DFT results

| Crystal | Space group | Theory | Result |
|---|---|---|---|
| ClLi4N | R-3m, rhombohedral | r2SCAN | dimensionless Fröhlich coupling strength for electrons 1.66; Eb (electron polaron) 100 meV; effective mass of the electron polaron 0.61 m₀; Fröhlich α (holes) 3.26; hole polaron binding energy 193 meV; hole-polaron mass m_pol 4.5 m₀ |
| AlO4P | I-4, tetragonal | r2SCAN | dimensionless Fröhlich coupling strength for electrons 1.93; Eb (electron polaron) 186 meV; effective mass of the electron polaron 0.82 m₀; Fröhlich α (holes) 5.92; effective longitudinal optical phonon frequency 94 meV |
| CdMgSe2 | R3m, rhombohedral | r2SCAN+rVV10 and r2SCAN | dimensionless Fröhlich coupling strength for electrons 0.561; Eb (electron polaron) 18 meV; effective mass of the electron polaron 0.17 m₀; Fröhlich α (holes) 1.27; hole polaron binding energy 40 meV; hole-polaron mass m_pol 1.0 m₀ |
| B6O12TeZn4 | I-43m, cubic | r2SCAN | dimensionless Fröhlich coupling strength for electrons 1.51; Eb (electron polaron) 122 meV; effective mass of the electron polaron 0.58 m₀; effective longitudinal optical phonon frequency 79 meV |
| CdBeSe2 | Cm | r2SCAN | dimensionless Fröhlich coupling strength for electrons 0.515; Eb (electron polaron) 17 meV; effective mass of the electron polaron 0.20 m₀; Fröhlich α (holes) 0.941; hole polaron binding energy 32 meV; hole-polaron mass m_pol 0.56 m₀ |
| ClFYb | P4/nmm, tetragonal | r2SCAN | dimensionless Fröhlich coupling strength for electrons 2.59; Eb (electron polaron) 84 meV; effective mass of the electron polaron 1.0 m₀; effective longitudinal optical phonon frequency 31 meV |
| LaBiCu2O2S2 | P4mm | r2SCAN | dimensionless Fröhlich coupling strength for electrons 1.03; Eb (electron polaron) 37 meV; effective mass of the electron polaron 0.37 m₀; Fröhlich α (holes) 2.84; hole polaron binding energy 104 meV |
| C4Na2O8Sn | C2/c, monoclinic | r2SCAN | dimensionless Fröhlich coupling strength for electrons 10.8; effective longitudinal optical phonon frequency 37 meV |
| Y3AlSe6 | Cmc21 | r2SCAN+rVV10 and r2SCAN | dimensionless Fröhlich coupling strength for electrons 1.40; Eb (electron polaron) 42 meV; effective mass of the electron polaron 0.87 m₀; effective longitudinal optical phonon frequency 29 meV |
| claudetite (As2O3) | P21/c, monoclinic | r2SCAN+rVV10 and r2SCAN | dimensionless Fröhlich coupling strength for electrons 1.79; Eb (electron polaron) 123 meV; effective mass of the electron polaron 1.2 m₀; Fröhlich α (holes) 3.35; hole polaron binding energy 227 meV; effective longitudinal optical phonon frequency 66 meV |
| C3Ca3Se | P-6m2, hexagonal | r2SCAN | dimensionless Fröhlich coupling strength for electrons 3.02; Eb (electron polaron) 122 meV; effective mass of the electron polaron 2.8 m₀; Fröhlich α (holes) 2.14; hole polaron binding energy 84 meV; hole-polaron mass m_pol 1.2 m₀ |
| HfSe8Zr3 | R-3m, rhombohedral | r2SCAN+rVV10 and r2SCAN | dimensionless Fröhlich coupling strength for electrons 1.15; Eb (electron polaron) 30 meV; effective mass of the electron polaron 0.54 m₀; Fröhlich α (holes) 1.05; hole polaron binding energy 27 meV; hole-polaron mass m_pol 0.44 m₀ |